First-principles data

[r²SCAN] ZnAlBS4 [I-4], at 600 K: lattice contribution to the thermal conductivity parallel to a = 6.0 W/mK, κL along b = 6.0 W/mK, phonon thermal conductivity parallel to c = 7.3 W/mK